DFT results

Task: estimate the rVV10 result for tetragonal NbCoSe2 (P-4m2, No. 115) (+2.4% biaxial strain in the (001) plane) (remark: doubtful).
Answer: magnetocrystalline anisotropy (positive for an easy axis) -0.041 meV/atom